orthorhombic CoSbS3 (Pnma), Sb(Co), Δμ at the growth limit of lowest defect ΔH_f; r2SCAN with HSE06 band edges (remark: further charges may be stable); charge-state +2 formation energy (E_F at the VB maximum) -0.40 eV; charge-state +1 formation energy (E_F at the VB maximum) 0.20 eV
monoclinic Al4SiO8 (C2/m), F(O), 4i site, fractional coordinates 0.16, 0, 0.21, growth regime where this defect forms most readily; r2SCAN with HSE06 band edges; charge-state +1 formation energy (E_F at the VB maximum) -2.92 eV; charge-state 0 formation energy (E_F at the VB maximum) 3.46 eV; charge-state -1 formation energy (E_F at the VB maximum) 8.83 eV
stannite-type CuZn2GaS4, N(S), Δμ at the growth limit of lowest defect ΔH_f; r2SCAN with HSE06 band edges (remark: further charges may be stable); charge-state 0 formation energy (E_F at the VB maximum) 2.46 eV; charge-state -1 formation energy (E_F at the VB maximum) 3.12 eV
rhombohedral HgGa4As4Se (R3m), O(As), 3a site at x = 0, y = 0, z = 0.05, growth conditions giving the lowest defect formation energy; r2SCAN+rVV10 with HSE06 band edges; charge-state +1 formation energy (E_F at the VB maximum) 1.70 eV; charge-state -1 formation energy (E_F at the VB maximum) 2.78 eV
tetragonal B2CS (I-42d), S(i), Δμ at the growth limit of lowest defect ΔH_f; r2SCAN with HSE06 band edges; charge-state +1 formation energy (E_F at the VB maximum) 8.07 eV; charge-state 0 formation energy (E_F at the VB maximum) 9.32 eV
TiSiO4 (F-43m), interstitial O, in the growth that favours it most; r2SCAN with HSE06 band edges; charge-state +1 formation energy (E_F at the VB maximum) 1.54 eV; charge-state 0 formation energy (E_F at the VB maximum) 2.55 eV; charge-state -1 formation energy (E_F at the VB maximum) 5.91 eV; charge-state -2 formation energy (E_F at the VB maximum) 9.91 eV
monoclinic RbBiCr4O14 (P21/c), Rb(Bi), Δμ from equilibrium with the host's decomposition products; r2SCAN with HSE06 band edges (remark: further charges may be stable); charge-state 0 formation energy (E_F at the VB maximum) 3.22 eV; charge-state -2 formation energy (E_F at the VB maximum) 5.68 eV
argyrodite Ag8GeS6, S(Ge), Δμ at the growth limit of lowest defect ΔH_f; r2SCAN with HSE06 band edges (remark: further charges may be stable); charge-state +2 formation energy (E_F at the VB maximum) 0.60 eV; charge-state +1 formation energy (E_F at the VB maximum) 0.97 eV; charge-state 0 formation energy (E_F at the VB maximum) 1.57 eV
rhombohedral La2GeI2 (R-3m), H(i), Δμ at the growth limit of lowest defect ΔH_f; r2SCAN+rVV10 with HSE06 band edges (remark: further charges may be stable); charge-state +1 formation energy (E_F at the VB maximum) 0.03 eV; charge-state -1 formation energy (E_F at the VB maximum) 1.22 eV
monoclinic Ca2V2O7 (calcium pyrovanadate) (C2/m), La(Ca), Δμ at the growth limit of lowest defect ΔH_f; r2SCAN with HSE06 band edges (remark: further charges may be stable); charge-state +1 formation energy (E_F at the VB maximum) -2.99 eV
luzonite Ga3AlAs4 (P-43m), As vacancy, in the growth that favours it most; r2SCAN with HSE06 band edges; charge-state +3 formation energy (E_F at the VB maximum) 2.06 eV; charge-state +2 formation energy (E_F at the VB maximum) 2.26 eV; charge-state +1 formation energy (E_F at the VB maximum) 2.23 eV; charge-state 0 formation energy (E_F at the VB maximum) 3.02 eV; charge-state -1 formation energy (E_F at the VB maximum) 3.84 eV; charge-state -2 formation energy (E_F at the VB maximum) 5.32 eV
cubic ZnBe3Te4 (P-43m), N(Te), Δμ at the growth limit of lowest defect ΔH_f; r2SCAN with HSE06 band edges; charge-state 0 formation energy (E_F at the VB maximum) 3.22 eV; charge-state -1 formation energy (E_F at the VB maximum) 3.34 eV
Sr2ZnSi2O7 (P-421m), Li on Sr's site, in the growth that favours it most; r2SCAN with HSE06 band edges (remark: further charges may be stable); charge-state 0 formation energy (E_F at the VB maximum) 2.31 eV; charge-state -1 formation energy (E_F at the VB maximum) 3.54 eV
YBiO4 (P2/c), Bi on Y's site, in equilibrium with the phases into which the crystal would decompose; r2SCAN with HSE06 band edges; charge-state +2 formation energy (E_F at the VB maximum) -2.45 eV; charge-state 0 formation energy (E_F at the VB maximum) 0.34 eV
monoclinic lanthanum tantalate, Mg(La), Δμ at the growth limit of lowest defect ΔH_f; r2SCAN with HSE06 band edges (remark: further charges may be stable); charge-state +1 formation energy (E_F at the VB maximum) 1.50 eV; charge-state -1 formation energy (E_F at the VB maximum) 3.52 eV
cubic Ag3NbS4 (P-43m), Sr(Ag), Δμ at the growth limit of lowest defect ΔH_f; r2SCAN+rVV10 with HSE06 band edges (remark: further charges may be stable); charge-state +1 formation energy (E_F at the VB maximum) 0.36 eV; charge-state -1 formation energy (E_F at the VB maximum) 5.13 eV
Te2SeO7 (Pmn21), interstitial H, in equilibrium with the phases into which the crystal would decompose; r2SCAN+rVV10 with HSE06 band edges (remark: further charges may be stable); charge-state +1 formation energy (E_F at the VB maximum) -0.88 eV; charge-state -1 formation energy (E_F at the VB maximum) 3.02 eV
trigonal MoSeS (molybdenum sulfide selenide) (P-3m1), Nb(Mo), Δμ at the growth limit of lowest defect ΔH_f; r2SCAN+rVV10 with HSE06 band edges; charge-state 0 formation energy (E_F at the VB maximum) 0.25 eV; charge-state -1 formation energy (E_F at the VB maximum) 0.34 eV
spinel magnesium scandium sulfide, Li(Mg), Δμ at the growth limit of lowest defect ΔH_f; r2SCAN with HSE06 band edges; charge-state -1 formation energy (E_F at the VB maximum) 1.53 eV
trigonal Mg4Sb2O9 (P-3c1), H(i), Δμ at the growth limit of lowest defect ΔH_f; r2SCAN with HSE06 band edges (remark: further charges may be stable); charge-state +1 formation energy (E_F at the VB maximum) -2.03 eV; charge-state -1 formation energy (E_F at the VB maximum) 6.62 eV
alpha-ZnP2O6 (C2/c), C on O's site, site 8f at 0.15 0.26 0.19, in the growth that favours it most; r2SCAN with HSE06 band edges; charge-state +1 formation energy (E_F at the VB maximum) 1.79 eV; charge-state -1 formation energy (E_F at the VB maximum) 7.85 eV; charge-state -2 formation energy (E_F at the VB maximum) 11.82 eV
trigonal BaBi2O6 (P-31m), Sn(Bi), Δμ from equilibrium with the host's decomposition products; r2SCAN with HSE06 band edges; charge-state 0 formation energy (E_F at the VB maximum) 1.48 eV; charge-state -1 formation energy (E_F at the VB maximum) 2.96 eV
Ag2CdSiSe4 (I-42m), Si vacancy, in the growth that favours it most; r2SCAN+rVV10 with HSE06 band edges; charge-state -4 formation energy (E_F at the VB maximum) 7.55 eV
scheelite-type SrZnF4, Zn(Sr), Δμ at the growth limit of lowest defect ΔH_f; r2SCAN with HSE06 band edges (remark: further charges may be stable); charge-state 0 formation energy (E_F at the VB maximum) 1.13 eV
cubic La3YO6 (Ia-3), Zr(La), Δμ at the growth limit of lowest defect ΔH_f; r2SCAN with HSE06 band edges (remark: further charges may be stable); charge-state +1 formation energy (E_F at the VB maximum) -3.51 eV; charge-state -1 formation energy (E_F at the VB maximum) 5.58 eV
Li8Nb2O9 (P-1), interstitial Li, in the growth that favours it most; r2SCAN with HSE06 band edges (remark: further charges may be stable); charge-state +1 formation energy (E_F at the VB maximum) -2.90 eV; charge-state 0 formation energy (E_F at the VB maximum) 1.35 eV
alpha-arsenic tritelluride, F(Te), 4i site, fractional coordinates 0.28, 0, 0.34, growth regime where this defect forms most readily; r2SCAN+rVV10 with HSE06 band edges; charge-state -1 formation energy (E_F at the VB maximum) 1.52 eV
orthorhombic ordered Mg0.5Cd0.5Te (Pmn21), Li(Mg), Δμ at the growth limit of lowest defect ΔH_f; r2SCAN+rVV10 with HSE06 band edges (remark: further charges may be stable); charge-state +1 formation energy (E_F at the VB maximum) 1.10 eV; charge-state 0 formation energy (E_F at the VB maximum) 1.00 eV; charge-state -1 formation energy (E_F at the VB maximum) 1.31 eV
monoclinic Zn2MoO4(TeO3) (P21), Zn(Te), Δμ at the growth limit of lowest defect ΔH_f; r2SCAN with HSE06 band edges; charge-state -1 formation energy (E_F at the VB maximum) 6.04 eV; charge-state -2 formation energy (E_F at the VB maximum) 8.69 eV
orthorhombic Sr2Bi2O7 (Imma), Bi(Sr), lattice site 4a (0 0 0), host decomposition products as atomic reservoirs; r2SCAN with HSE06 band edges; charge-state +1 formation energy (E_F at the VB maximum) -1.56 eV; charge-state 0 formation energy (E_F at the VB maximum) 0.10 eV
rhombohedral Al3O3N (R-3m), Cr(Al), 9d site (0.5, 0, 0.5), growth conditions most favorable to the defect; r2SCAN with HSE06 band edges (remark: further charges may be stable); charge-state +3 formation energy (E_F at the VB maximum) -0.30 eV; charge-state +2 formation energy (E_F at the VB maximum) -1.23 eV; charge-state +1 formation energy (E_F at the VB maximum) -0.95 eV; charge-state 0 formation energy (E_F at the VB maximum) 0.64 eV; charge-state -1 formation energy (E_F at the VB maximum) 5.81 eV
GeAsS (Pnna), O on S's site, in the growth that favours it most; r2SCAN+rVV10 with HSE06 band edges (remark: further charges may be stable); charge-state 0 formation energy (E_F at the VB maximum) 0.70 eV